DFT results

With r2SCAN+rVV10, we obtain for C30H30CoN4O10 (P-1) a site-resolved magnetic moment (Co) of 2.53 μB.